Computed values

amorphous Ge16In12Se72 / r2SCAN+rVV10 (remark: a learned potential made the glass) / mass density (ρ) 4.59 g cm⁻³
K2NiSe4V (Fddd) / r2SCAN+rVV10 shifted to the HSE06 gap / index of refraction along a at a wavelength of 589 nm 2.72 / index of refraction for b-polarized light (589 nm) 2.51 / c-axis refractive index at 589 nm 2.55
AlB4N5 (R3m) / PET-MAD-S 1.6 (machine-learned potential) / elastic stiffness coefficient c44 183.0 GPa / VRH Poisson's ratio 0.190 / Vickers hardness predicted by an empirical model 36.74 GPa / polycrystalline P-wave velocity 13.58 km/s / polycrystalline transverse sound velocity 8.403 km/s / θD^el 1459 K
GeHfO8Zr2 (Cmmm) / DFT (PBEsol) / B0 217 GPa
BaPt2S4 (P21/m), hole carriers / r2SCAN + spin-orbit coupling (remark: The undoped crystal's own electrons and holes change the coefficient by 10 μV/K or more up to 10¹⁸ per cm³ at 900 K, and the second set's often at heavier doping and lower temperature too. Those values hang on the gap, and on giving electrons and holes the same relaxation time. r2SCAN usually makes a gap too narrow. HSE06 gives these bands a gap of 2.12 eV) / Seebeck coefficient S at T = 900 K and doping concentration 1e+18 cm⁻³ 757 μV K⁻¹ / Seebeck coefficient S at T = 900 K and doping concentration 1e+19 cm⁻³ 579 μV K⁻¹ / Seebeck coefficient S at T = 900 K and doping concentration 1e+20 cm⁻³ 381 μV K⁻¹ / Seebeck coefficient S at T = 900 K and doping concentration 1e+21 cm⁻³ 183 μV K⁻¹
AuGa2La (Cmcm) / DFT (r2SCAN) / 450 nm reflectance 48 % / 550 nm reflectance 54 % / 633 nm reflectance 52 % / 650 nm reflectance 52 %
Ga3Si5V4 (P1) / DFT (PBEsol) / atomic volume 15.1 A^3/atom
EuHg6Na (P-6m2) / DFT (r2SCAN) / maximum atomic magnetic moment μ_max 6.90 Bohr magnetons / saturation magnetization 0.42 T / absolute value of the spin polarization at EF 10 % / min(E_non-FM) − EFM 5 meV per magnetic atom
P42/mnm IrO2(100) on P63/mmc Ti2GaC(10-10) / r2SCAN+rVV10 / W_sep 4.20 J m-2 / minimum atom–atom distance between film and substrate 1.87 Å / ΔΦ (film relative to the substrate) 1.98 eV
cubic FeCo(110) deposited on fcc Ag(110) / r2SCAN+rVV10 / W_sep 2.83 J m-2 / minimum atom–atom distance between film and substrate 2.62 Å / ΔΦ (film relative to the substrate) 0.746 eV
ClCu3O8Pb3Sr3 (Pm) / r2SCAN+U+rVV10 / number of electrons in occupied 2p states per O atom 5.1 / normalized first moment of the occupied O 2p projected density of states about EF -3.24 eV / number of electrons in occupied 3p states per Cl atom 5.7 / normalized first moment of the occupied Cl 3p projected density of states about EF -4.18 eV
Cu5MgZn2 (Immm) / DFT (r2SCAN) / electronic density of states at the Fermi level N(EF) 0.29 per eV per atom
CdYZnZr (I4/mmm) / hybrid DFT (HSE06) / atomic volume 22.3 A^3/atom
Ba2MgS5Sn (Cmc21) / r2SCAN+rVV10 / avg. Bader charge (Ba) 1.48 e / avg. Bader charge (Mg) 1.69 e / avg. Bader charge (Sn) 1.57 e / avg. Bader charge (S) -1.24 e
C32H26CrN6S8 (P-1) / r2SCAN+rVV10 / avg. Bader charge (N) -1.42 e / avg. Bader charge (H) 0.07 e / avg. Bader charge (Cr) 1.88 e / avg. Bader charge (C) 0.07 e / avg. Bader charge (S) 0.30 e
InP, Se-vacancy pair (Se_{P}–V_{In}) / DFT (r2SCAN) (remark: Se_P–v_In can rearrange into a lower defect) / lowest energy found at a separation of 4.9 Å relative to the nearest-neighbor pair (charge state -2) 0.63 eV
CrO6RbU (P21/c) / r2SCAN+U / ratio of bulk to shear moduli (K/G) 1.92 / longitudinal speed of sound 3.57 km/s / transverse acoustic velocity 1.98 km/s / average sound speed v_avg 2.21 km/s / Debye temperature 259 K / minimum lattice thermal conductivity κ_min 0.65 W m⁻¹ K⁻¹
ReAl2Si (P42nm) / r2SCAN+rVV10 / magnetization M 0.00 μB/atom
K2EuWO4(PO4) (Ibca) / hybrid DFT (HSE06) / theoretical energy band gap 3.54 eV
SrSO3 (Pnma) / DFT (r2SCAN) / E(VB) − E(VB−1) 0.00 eV
Sr2MnPdO6 (R-3) / r2SCAN+U / mn* parallel to the (001) plane 0.84 mₑ / conduction-band effective mass along c 1.1 mₑ
Pt4RuSc5 (P4/mmm) / DFT (r2SCAN) / 450 nm reflectance 30 % / 550 nm reflectance 49 % / 633 nm reflectance 64 % / 650 nm reflectance 66 %
Tb(HCO2)3 (R3m), hole carriers / hybrid DFT (HSE06) / Seebeck coefficient S at T = 300 K and doping concentration 1e+18 cm⁻³ 792 μV K⁻¹ / Seebeck coefficient S at T = 300 K and doping concentration 1e+19 cm⁻³ 593 μV K⁻¹ / Seebeck coefficient S at T = 300 K and doping concentration 1e+20 cm⁻³ 395 μV K⁻¹ / Seebeck coefficient S at T = 300 K and doping concentration 1e+21 cm⁻³ 194 μV K⁻¹
BaCuSeTe2Y (Cmcm), Te monovacancy (V_{Te}), growth conditions giving the lowest defect formation energy / r2SCAN+rVV10 with HSE06 band edges (remark: further charges may be stable) / formation energy (EF = Eg/2) 2.85 eV